crystal & space group & functional & cell volume (Z = 6) [Å³] \\
\hline
WMoRuCo5 & C2 & HSE06 hybrid DFT & 553.1 \\